DFT results

When NaCl-type SbY is calculated with HSE06, the conventional cell volume (8 atoms) is 237.4 Å³.
When the Zr-Fe-Cu compound Zr2FeCu (P4/mmm) is calculated with r2SCAN, the conventional cell volume (Z = 1) is 67.92 Å³ and the volume per atom is 16.98 Å³.
We ran r2SCAN+rVV10 on YTe5 (yttrium telluride) (Cmcm) and found that its conventional cell volume (24 atoms) is 861.8 Å³ and its volume per atom is 35.91 Å³.
We ran r2SCAN+U on RbCoTc2O8 (rubidium cobalt technetium oxide) (P-3) and found that its conventional cell volume (Z = 1) is 196.4 Å³ and its volume per atom is 16.37 Å³.